First-principles data

DFT (r2SCAN) gives Ba$_{2}$Pb(AsO$_{4}$)$_{2}$ (space group R-3m) a zz component of the Ba electric-field-gradient tensor in its principal axis system of -10.8 ×10²¹ V/m², a quadrupole asymmetry parameter for barium of 0.00, a magnitude of C$_{Q}$(Ba) of 61.4 MHz, a position of the highest-frequency peak in the barium NQR spectrum of 30.7 MHz, a zz component of the Pb electric-field-gradient tensor in its principal axis system of -17.1 ×10²¹ V/m² and a quadrupole asymmetry parameter for lead of 0.00.

DFT (r2SCAN) predicts that LaRuGa3 (space group Pm-3m) has a zz component of the La electric-field-gradient tensor in its principal axis system of 0.00 ×10²¹ V/m², a zz component of the Ru electric-field-gradient tensor in its principal axis system of 0.00 ×10²¹ V/m², a zz component of the Ga electric-field-gradient tensor in its principal axis system of -17.9 ×10²¹ V/m², a quadrupole asymmetry parameter for gallium of 0.00, a magnitude of C$_{Q}$(Ga) of 73.9 MHz and a position of the highest-frequency peak in the gallium NQR spectrum of 37.0 MHz.

r²SCAN+rVV10 predicts that ZrSnSe$_{4}$ (space group Imm2) has a zz component of the Zr electric-field-gradient tensor in its principal axis system of 2.27 ×10²¹ V/m², a quadrupole asymmetry parameter for zirconium of 0.38, a magnitude of C$_{Q}$(Zr) of 9.67 MHz, a position of the highest-frequency peak in the zirconium NQR spectrum of 2.82 MHz, a zz component of the Sn electric-field-gradient tensor in its principal axis system of -14.7 ×10²¹ V/m² and a quadrupole asymmetry parameter for tin of 0.45.

DFT (r2SCAN) gives V$_{5}$Ir$_{4}$Pd (space group P4/mmm) a zz component of the Pd electric-field-gradient tensor in its principal axis system of 2.17 ×10²¹ V/m², a quadrupole asymmetry parameter for palladium of 0.00, a magnitude of C$_{Q}$(Pd) of 34.6 MHz and a position of the highest-frequency peak in the palladium NQR spectrum of 10.4 MHz.

DFT (r2SCAN) predicts that Fe4Ni15Rh (space group P4/mmm) has a zz component of the Rh electric-field-gradient tensor in its principal axis system of -1.35 ×10²¹ V/m² and a quadrupole asymmetry parameter for rhodium of 0.00.

r²SCAN+rVV10 predicts that KSn$_{3}$Br$_{7}$ (space group C2/m) has a zz component of the K electric-field-gradient tensor in its principal axis system of -1.75 ×10²¹ V/m², a quadrupole asymmetry parameter for potassium of 0.01, a magnitude of C$_{Q}$(K) of 2.56 MHz and a position of the highest-frequency peak in the potassium NQR spectrum of 1.28 MHz.

DFT (r2SCAN) predicts that BaLaAu (space group Cmcm) has a zz component of the Ba electric-field-gradient tensor in its principal axis system of -2.42 ×10²¹ V/m², a quadrupole asymmetry parameter for barium of 0.55, a magnitude of C$_{Q}$(Ba) of 13.8 MHz, a position of the highest-frequency peak in the barium NQR spectrum of 7.23 MHz, a zz component of the La electric-field-gradient tensor in its principal axis system of 11.8 ×10²¹ V/m² and a quadrupole asymmetry parameter for lanthanum of 0.33.

DFT (r2SCAN) gives α-NaFeO2-type SrHfN$_{2}$ (space group R-3m) a zz component of the Sr electric-field-gradient tensor in its principal axis system of -11.9 ×10²¹ V/m², a quadrupole asymmetry parameter for strontium of 0.00, a magnitude of C$_{Q}$(Sr) of 88.0 MHz, a position of the highest-frequency peak in the strontium NQR spectrum of 14.7 MHz, a zz component of the Hf electric-field-gradient tensor in its principal axis system of 9.71 ×10²¹ V/m² and a quadrupole asymmetry parameter for hafnium of 0.00.

DFT (r2SCAN) predicts that Sn(AsO$_{4}$)F (space group Pnma) has a zz component of the Sn electric-field-gradient tensor in its principal axis system of 18.9 ×10²¹ V/m², a quadrupole asymmetry parameter for tin of 0.21, a zz component of the As electric-field-gradient tensor in its principal axis system of 2.27 ×10²¹ V/m², a quadrupole asymmetry parameter for arsenic of 0.85, a magnitude of C$_{Q}$(As) of 17.0 MHz and a position of the highest-frequency peak in the arsenic NQR spectrum of 9.49 MHz.

DFT (r2SCAN) predicts that Ti$_{5}$VRh$_{4}$ (space group P4/mmm) has a zz component of the V electric-field-gradient tensor in its principal axis system of 4.95 ×10²¹ V/m², a quadrupole asymmetry parameter for vanadium of 0.03, a magnitude of C$_{Q}$(V) of 6.23 MHz and a position of the highest-frequency peak in the vanadium NQR spectrum of 1.33 MHz.

DFT (r2SCAN) predicts that KNiPu$_{2}$S$_{4}$ (space group Cmcm) has a zz component of the K electric-field-gradient tensor in its principal axis system of -0.64 ×10²¹ V/m², a quadrupole asymmetry parameter for potassium of 0.12, a magnitude of C$_{Q}$(K) of 0.938 MHz, a position of the highest-frequency peak in the potassium NQR spectrum of 0.470 MHz, a zz component of the Ni electric-field-gradient tensor in its principal axis system of -5.09 ×10²¹ V/m² and a quadrupole asymmetry parameter for nickel of 0.85.

DFT (r2SCAN) gives RuSbPo (space group P2$_{1}$/c) a zz component of the Ru electric-field-gradient tensor in its principal axis system of -6.15 ×10²¹ V/m², a quadrupole asymmetry parameter for ruthenium of 0.37, a magnitude of C$_{Q}$(Ru) of 68.4 MHz, a position of the highest-frequency peak in the ruthenium NQR spectrum of 20.0 MHz, a zz component of the Sb electric-field-gradient tensor in its principal axis system of 29.9 ×10²¹ V/m² and a quadrupole asymmetry parameter for antimony of 0.34.

DFT (r2SCAN) gives VMnPd$_{6}$ (space group P4/mmm) a zz component of the V electric-field-gradient tensor in its principal axis system of -0.03 ×10²¹ V/m², a zz component of the Mn electric-field-gradient tensor in its principal axis system of 0.49 ×10²¹ V/m², a quadrupole asymmetry parameter for manganese of 0.00, a magnitude of C$_{Q}$(Mn) of 3.93 MHz and a position of the highest-frequency peak in the manganese NQR spectrum of 1.18 MHz.

DFT (r2SCAN) predicts that Zr$_{3}$Fe$_{2}$Pd (space group P4/mmm) has a zz component of the Fe electric-field-gradient tensor in its principal axis system of 1.13 ×10²¹ V/m², a quadrupole asymmetry parameter for iron of 0.00, a zz component of the Pd electric-field-gradient tensor in its principal axis system of -6.09 ×10²¹ V/m², a quadrupole asymmetry parameter for palladium of 0.00, a magnitude of C$_{Q}$(Pd) of 97.2 MHz and a position of the highest-frequency peak in the palladium NQR spectrum of 29.2 MHz.

DFT (r2SCAN) predicts that Co$_{2}$Pd (space group I4/mmm) has a zz component of the Co electric-field-gradient tensor in its principal axis system of 1.43 ×10²¹ V/m², a quadrupole asymmetry parameter for cobalt of 0.00, a magnitude of C$_{Q}$(Co) of 14.6 MHz, a position of the highest-frequency peak in the cobalt NQR spectrum of 3.12 MHz, a zz component of the Pd electric-field-gradient tensor in its principal axis system of 2.96 ×10²¹ V/m² and a quadrupole asymmetry parameter for palladium of 0.00.

DFT (r2SCAN) gives Ca$_{2}$Ir$_{2}$GaSn$_{3}$ (space group Cm) a zz component of the Ga electric-field-gradient tensor in its principal axis system of 9.49 ×10²¹ V/m², a quadrupole asymmetry parameter for gallium of 0.12, a magnitude of C$_{Q}$(Ga) of 39.2 MHz and a position of the highest-frequency peak in the gallium NQR spectrum of 19.7 MHz.

DFT (r2SCAN) gives SrY$_{2}$Ga$_{6}$ (space group P6/mmm) a zz component of the Sr electric-field-gradient tensor in its principal axis system of 0.97 ×10²¹ V/m², a quadrupole asymmetry parameter for strontium of 0.00, a magnitude of C$_{Q}$(Sr) of 7.17 MHz, a position of the highest-frequency peak in the strontium NQR spectrum of 1.20 MHz, a zz component of the Y electric-field-gradient tensor in its principal axis system of 1.58 ×10²¹ V/m² and a quadrupole asymmetry parameter for yttrium of 0.00.

DFT (r2SCAN) predicts that Ti$_{6}$WFe$_{5}$ (space group Immm) has a zz component of the W electric-field-gradient tensor in its principal axis system of -1.70 ×10²¹ V/m² and a quadrupole asymmetry parameter for tungsten of 0.83.

DFT (r2SCAN) predicts that Sc$_{3}$RhAl$_{3}$Ge$_{2}$ (space group P-62m) has a zz component of the Al electric-field-gradient tensor in its principal axis system of -2.60 ×10²¹ V/m², a quadrupole asymmetry parameter for aluminum of 0.51, a magnitude of C$_{Q}$(Al) of 9.23 MHz, a position of the highest-frequency peak in the aluminum NQR spectrum of 2.65 MHz, a zz component of the Ge electric-field-gradient tensor in its principal axis system of -5.72 ×10²¹ V/m² and a quadrupole asymmetry parameter for germanium of 0.00.

r²SCAN+U predicts that BaGdNiFeO$_{5}$ (space group P4mm) has a zz component of the Ba electric-field-gradient tensor in its principal axis system of 6.50 ×10²¹ V/m², a quadrupole asymmetry parameter for barium of 0.01, a magnitude of C$_{Q}$(Ba) of 37.1 MHz, a position of the highest-frequency peak in the barium NQR spectrum of 18.5 MHz, a zz component of the Gd electric-field-gradient tensor in its principal axis system of -2.19 ×10²¹ V/m² and a quadrupole asymmetry parameter for gadolinium of 0.03.

DFT (r2SCAN) gives MoMn$_{8}$Ru$_{3}$ (space group P3m1) a zz component of the Mo electric-field-gradient tensor in its principal axis system of -4.15 ×10²¹ V/m², a quadrupole asymmetry parameter for molybdenum of 0.58, a magnitude of C$_{Q}$(Mo) of 2.21 MHz and a position of the highest-frequency peak in the molybdenum NQR spectrum of 0.626 MHz.

DFT (r2SCAN) gives CaPd3Si2 (space group P6/mmm) a zz component of the Ca electric-field-gradient tensor in its principal axis system of 1.12 ×10²¹ V/m², a quadrupole asymmetry parameter for calcium of 0.00, a magnitude of C$_{Q}$(Ca) of 1.10 MHz, a position of the highest-frequency peak in the calcium NQR spectrum of 0.237 MHz, a zz component of the Pd electric-field-gradient tensor in its principal axis system of 2.68 ×10²¹ V/m² and a quadrupole asymmetry parameter for palladium of 0.86.

DFT (r2SCAN) predicts that Ti5Ta5Nb2 (space group P-1) has a zz component of the Nb electric-field-gradient tensor in its principal axis system of -2.62 ×10²¹ V/m², a quadrupole asymmetry parameter for niobium of 0.93, a magnitude of C$_{Q}$(Nb) of 20.3 MHz and a position of the highest-frequency peak in the niobium NQR spectrum of 3.13 MHz.

DFT (r2SCAN) predicts that Sr$_{2}$IrZn$_{6}$ (space group P-3m1) has a zz component of the Sr electric-field-gradient tensor in its principal axis system of 2.00 ×10²¹ V/m², a quadrupole asymmetry parameter for strontium of 0.00, a magnitude of C$_{Q}$(Sr) of 14.7 MHz, a position of the highest-frequency peak in the strontium NQR spectrum of 2.46 MHz, a zz component of the Zn electric-field-gradient tensor in its principal axis system of -5.44 ×10²¹ V/m² and a quadrupole asymmetry parameter for zinc of 0.19.